When a (110) film of SrLa2 (about 8 Å thick, with Eu for the outermost Sr) is calculated with LDA+U+SOC, the magnetization M is 1.6 μ_B/atom.